First-principles data

Mn₄GeSe₈ (F4̄3m, #216) | r2SCAN meta-GGA | mean Bader charge on manganese atoms: 1.17 e | mean Bader charge on germanium atoms: 0.86 e | mean Bader charge on selenium atoms: -0.69 e
AgCuZrTe₃ (C2/m, #12), electron carriers | HSE06 with spin–orbit coupling | Seebeck coefficient α for a doping density of 1e+18/cm³ at 900 K: 14 μV K⁻¹ | Seebeck coefficient α for a doping density of 1e+19/cm³ at 900 K: -297 μV K⁻¹ | Seebeck coefficient α for a doping density of 1e+20/cm³ at 900 K: -263 μV K⁻¹ | Seebeck coefficient α for a doping density of 1e+21/cm³ at 900 K: -87 μV K⁻¹
C₂₀H₈CoN₆S₈ (P1̄, #2) | r2SCAN+rVV10 | elastic tensor component C45: -3.5 GPa | elastic tensor component C46: -2.5 GPa | elastic tensor component C56: 2.5 GPa
NiAlAs (F4̄3m, #216) | HISS (remark: without LO-TO splitting) | ω_max(Γ): 280 cm⁻¹
V₃CrAl₂ (Cmmm, #65) | r2SCAN meta-GGA | K_0: 107 GPa
Si→Sb substitution at the NiSi₂(001)/Si(001) junction interface, 1.69×10¹⁴ atoms/cm² | HSE06 hybrid DFT (remark: the Fermi level reaches a band edge; an idealized interface; the same calculation in r2SCAN failed its lab check) | ΔSBH for electrons (doped − undoped): -0.36 eV
CoPd3Ge4 (Pm) | r2SCAN meta-GGA | Fermi-level DOS projected onto Pd 4d orbitals (per eV per Pd atom): 0.16 | Fermi-level DOS projected onto Co 3d orbitals (per eV per Co atom): 0.65 | Fermi-level DOS projected onto Ge 4s orbitals (per eV per Ge atom): 0.053 | Fermi-level DOS projected onto Ge 4p orbitals (per eV per Ge atom): 0.20
Ni2Pd11Sb2 (C2/m), u: 7.0, double counting: fixed, bands: r2scan, kelvin: 600 | r2SCAN+DMFT at 600 K with U = 7 eV and a fixed double counting, paramagnetic | E_g (DMFT, paramagnetic): 0.0 eV | maximum persistent local magnetic moment along one axis in the paramagnetic state (DMFT): 0.66 μB | largest unscreened (instantaneous) local moment along one axis within DMFT: 1.05 μB